First-principles data

monoclinic La4SiTeS2 (P2/m) was studied in r2SCAN+rVV10, where its theoretical fundamental gap including spin–orbit effects equals 0.00 eV.
tetragonal Sr2CaAuN (P4/mmm) was studied in r2SCAN+rVV10, where its theoretical fundamental gap including spin–orbit effects equals 0.00 eV.